r2SCAN run on Cu1 Pd1 Rh1 S4(101) surface in Imma, terminated by Cu over 3 S finished: work function = 6.13 eV
r2SCAN+U run on Al1 F6 In1 V1 in P312 finished: constant-volume specific heat capacity at 298 K = 0.601 kJ/(kg K)
r2SCAN run on Mg2 O7 Ta2 in P-1 finished: nearest-neighbour bond length d(Ta–O) = 1.87 Å, nearest-neighbour bond length d(Mg–O) = 1.96 Å
HSE06 run on As1 Ba1 Na1 O4 in P3m1 finished: calculated smallest direct gap = 5.59 eV, calculated E_g^SOC = 5.59 eV